DFT results

Fe4Co in I4/m, no. 87; PET-OMat-S (machine-learned potential); cell volume V (Z = 2): 115.4 Å³
LuYAl6 in P4/mmm, no. 123; DFT (r2SCAN); unit cell volume (8 atoms): 148.7 Å³; volume per atom: 18.59 Å³
Mg2HgHf3Ti3Ag3 in Cmm2, no. 35; DFT (PBEsol); unit cell volume: 447.9 Å³; number of formula units Z: 2
Ta2VMo2 in R-3m, no. 166; BLYP; volume of the conventional unit cell (hexagonal axes, Z = 3): 253.0 Å³; volume per atom: 16.87 Å³
antiperovskite Co3MgC; hybrid DFT (HSE06) (remark: doubtful: the cells may be in different spin or electronic states, so their differences needn't come from the stated change); conventional cell volume (5 atoms): 58.21 Å³; volume per atom: 11.64 Å³
K2Cu2HfTe4 in P42/mcm, no. 132; DFT (r2SCAN); unit cell volume (18 atoms): 552.4 Å³
ScAl3N4 in Pm; DFT (PBE); volume of the unit cell: 92.38 Å³; number of formula units Z: 1
LiVO2(OH)2 in P21, no. 4; DFT (r2SCAN); cell volume V: 213.3 Å³; number of atoms in the cell: 16; volume per atom: 13.33 Å³
delafossite LaCuO2; PET-OMAD-S (machine-learned potential); unit cell volume (hexagonal axes, 12 atoms): 216.1 Å³
HfTiSe4 in I41/amd; DFT (PBE); volume of the unit cell: 628.4 Å³; number of formula units Z: 4; volume per atom: 26.18 Å³
TaRh2Al in P4/mmm, no. 123; PET-OMAD-S (machine-learned potential); cell volume: 57.08 Å³; number of formula units Z: 1; volume per atom: 14.27 Å³
CaCoO3 in P21/c, no. 14; r2SCAN+U; unit cell volume: 214.2 Å³; number of atoms in the cell: 20
Na2ZrSe3 in C2/m; DFT (PBEsol); unit cell volume (Z = 4): 562.9 Å³
LaPrSc2Pt4Ge4 in C2/m; DFT (PBEsol); unit-cell volume: 457.6 Å³; number of atoms in the cell: 24
Ti4Pd in I4/mmm, no. 139; DFT (PBEsol); volume of the conventional unit cell: 159.6 Å³; number of atoms in the cell: 10
Hf4Ta4Ga3Si in P2, no. 3; DFT (r2SCAN); cell volume V: 213.0 Å³; number of atoms in the cell: 12
TiTaWSi6 in P2; SevenNet-l3i5 (machine-learned potential); cell volume V: 127.2 Å³; number of atoms in the cell: 9
Si5C3Ge2 in P3m1; SCAN; cell volume V (Z = 1): 135.4 Å³
In2SbSe in P4/mmm, no. 123; DFT (r2SCAN); volume of the conventional unit cell (4 atoms): 106.0 Å³; volume per atom: 26.51 Å³
Ca3Ir4Ga4 in I-43m; DFT (r2SCAN); unit-cell volume (Z = 2): 442.2 Å³
K2Dy4Cu4S9 in C2/m; r2SCAN+rVV10; unit cell volume (Z = 2): 789.3 Å³
Sr3AuIn3Ge2 in P-62m, no. 189; DFT (PBEsol); volume of the conventional unit cell: 227.5 Å³; number of formula units Z: 1
strontium titanium trioxide (SrTiO3) in R-3, no. 148; MACE-MPA-0 (machine-learned potential); conventional cell volume (hexagonal axes, 30 atoms): 406.6 Å³; volume per atom: 13.55 Å³
Sr2BiInTe5 in Cmc21; r2SCAN+rVV10; unit cell volume (Z = 4): 1241 Å³; volume per atom: 34.46 Å³